[HSE06] Bi1 F6 Sc1 (space group #148) (remark: doubtful): harmonic average of the effective mass of holes over crystal directions = 0.825 m_e
[PBEsol] Al2 Bi1 La1 O6 (space group #123) (remark: doubtful): harmonic average of the effective mass of holes over crystal directions = 1.194 m_e
[r2SCAN-L] C3 Ge1 Zr2 (space group #156): harmonic average of the effective mass of holes over crystal directions = 1.321 m_e
[WC] Li2 Lu3 Na1 Rh3 Sb3 (space group #44) (remark: doubtful): harmonic average of the effective mass of holes over crystal directions = 0.234 m_e
[rSCAN] La2NiHgO6 (space group R-3): harmonic average of the effective mass of holes over crystal directions = 1.124 m_e
[LAK] Bi2 Cu1 K1 O2 Se2 (space group #115) (remark: doubtful): harmonic average of the effective mass of holes over crystal directions = 0.948 m_e
[r2SCAN] Br2 Ge1 I4 In2 Pb1 (space group #8): harmonic average of the effective mass of holes over crystal directions = 0.784 m_e, maximum phonon frequency at Γ (simulation cell) = 154.3 cm^-1, alloy formation enthalpy from the Cm parent compounds InGeI2Br and InPbI2Br = 7.082 meV atom⁻¹
[rev-vdW-DF2] Mo2 Re1 Te8 V1 (space group #44), ε_biax = +1% in the (010) plane: harmonic average of the effective mass of holes over crystal directions = 1.645 m_e, strain-induced change in total energy = 2.224 meV atom⁻¹, average in-plane stress (σ_xx + σ_yy)/2 (tensile > 0) = 1.430 GPa
[PBEsol] Bi1 Cl3 F1 Rb1 (space group #8) (remark: doubtful): harmonic average of the effective mass of holes over crystal directions = 1.885 m_e
[PBEsol] Ag1 Al1 Cd1 Te3 (space group #8) (remark: doubtful): harmonic average of the effective mass of holes over crystal directions = 0.169 m_e
[SG4] Be1 S2 Zn1 (space group #31) (remark: doubtful): harmonic average of the effective mass of holes over crystal directions = 0.714 m_e
[r2SCAN] Ge1 Pb1 Pt2 Zr2 (space group #160): harmonic average of the effective mass of holes over crystal directions = 0.370 m_e
[PBEsol] Ga1 Nb1 O4 (space group #30): harmonic average of the effective mass of holes over crystal directions = 2.079 m_e, modulus of rigidity (Hill average) = 68.93 GPa, VRH-averaged elastic modulus E = 184.4 GPa, Poisson's ratio (Hill) = 0.338, v_L (polycrystal) = 6.897 km s⁻¹
[PBEsol] C1 O3 Pb1 (space group #59), fixed BaCO3 cell (remark: doubtful): harmonic average of the effective mass of holes over crystal directions = 2.672 m_e
[HSE06+D3(BJ)] Br4 S1 W1 (space group #2) (remark: doubtful): harmonic average of the effective mass of holes over crystal directions = 1.741 m_e
[LAK] Cd2 Ge1 N4 Si1 (space group #82), 3/3 superlattice: harmonic average of the effective mass of holes over crystal directions = 1.122 m_e
[r2SCAN+D3(BJ)] Na2HgTe2 (space group I4/mmm) (remark: doubtful): harmonic average of the effective mass of holes over crystal directions = 0.737 m_e
[r2SCAN] Cu4 S1 Se4 Sr4 Te1 (space group #2): harmonic average of the effective mass of holes over crystal directions = 0.427 m_e
[LDA] BeZn2SeTeS (space group Cm): harmonic average of the effective mass of holes over crystal directions = 0.298 m_e
[r2SCAN] I4 K2 Rb1 Tl1 (space group #10) (remark: doubtful): harmonic average of the effective mass of holes over crystal directions = 2.079 m_e
[PBEsol] orthorhombic SrSnO3 (space group #62), sheared by +3.6% between the [001] and [010] axes: harmonic average of the effective mass of holes over crystal directions = 1.890 m_e, strain-induced change in total energy = 4.268 meV atom⁻¹, shearing stress = 2.859 GPa
[r2SCAN] Al6 P1 Sb5 (space group #25): harmonic average of the effective mass of holes over crystal directions = 0.285 m_e
[PBEsol] Mg1 Se6 Si1 Y2 (space group #148): harmonic average of the effective mass of holes over crystal directions = 0.228 m_e
[r2SCAN] Al2 Ga2 In1 P5 (space group #44): harmonic average of the effective mass of holes over crystal directions = 0.316 m_e
[WC] Ba1 Ge1 H1 In1 (space group #156) (remark: doubtful: the gap is so narrow that the bands may be inverted): harmonic average of the effective mass of holes over crystal directions = 0.154 m_e
[GFN1-xTB (tight binding)] Mo2 S8 Ti1 (space group #164) (remark: doubtful): harmonic average of the effective mass of holes over crystal directions = 1.996 m_e
[r2SCAN+D4+SOC] Cs2NaNF6 (space group Fm-3m), at 3 GPa (remark: doubtful): harmonic average of the effective mass of holes over crystal directions = 6.928 m_e
[r2SCAN+D3(BJ)-ATM] K2LuTlI6 (space group R3): harmonic average of the effective mass of holes over crystal directions = 1.377 m_e
[vdW-DF2] CaSn2N2 (space group R-3m): harmonic average of the effective mass of holes over crystal directions = 0.427 m_e, modulus of rigidity (Hill average) = 13.36 GPa, VRH-averaged elastic modulus E = 35.18 GPa, stiffness matrix element C11 = 124.2 GPa, stiffness matrix element C12 = 39.10 GPa
[r2SCAN] alpha-quartz GeO2 (space group #152) (remark: doubtful): harmonic average of the effective mass of holes over crystal directions = 5.045 m_e
[PBEsol] O2 Sr1 (space group #205): harmonic average of the effective mass of holes over crystal directions = 1.548 m_e
[r2SCAN+D3(BJ)-ATM] C18H8N4O2 (space group #12), -1% uniaxial strain parallel to [100] (remark: doubtful): harmonic average of the effective mass of holes over crystal directions = 1.954 m_e